First-principles data

compound & symmetry & theory & result \\
\hline
monoclinic KNa3Th2Te6 & #12 & r²SCAN+rVV10 & average Bader volume of K 20.7 Å3; average Bader volume of Na 10.6 Å3; average Bader volume of Th 24.4 Å3; average Bader volume of Te 51.8 Å3 \\
monoclinic Pd3AgAu4 & #12 & r²SCAN & average Bader volume of Pd 15.7 Å3; average Bader volume of Ag 15.5 Å3; average Bader volume of Au 17.3 Å3 \\
LaCuON & P4/nmm & r²SCAN & average Bader volume of La 19.0 Å3; average Bader volume of Cu 11.0 Å3; average Bader volume of O 13.1 Å3; average Bader volume of N 14.6 Å3 \\
CaMg3 & Fm-3m & r²SCAN & average Bader volume of Ca 16.9 Å3; average Bader volume of Mg 29.0 Å3 \\
monoclinic Ti4W2C3P3 & #15 & r²SCAN & average Bader volume of Ti 8.5 Å3; average Bader volume of W 12.9 Å3; average Bader volume of C 11.8 Å3; average Bader volume of P 18.2 Å3 \\
CsAuPuSe3 & Cmcm & r²SCAN+rVV10 & average Bader volume of Cs 36.5 Å3; average Bader volume of Au 23.8 Å3; average Bader volume of Pu 19.7 Å3; average Bader volume of Se 32.4 Å3 \\
orthorhombic La6IrPd5 & #71 & r²SCAN & average Bader volume of La 21.8 Å3; average Bader volume of Ir 29.1 Å3; average Bader volume of Pd 26.5 Å3 \\
monoclinic YRh3P2 & #12 & r²SCAN & average Bader volume of Y 14.0 Å3; average Bader volume of Rh 16.1 Å3; average Bader volume of P 14.9 Å3 \\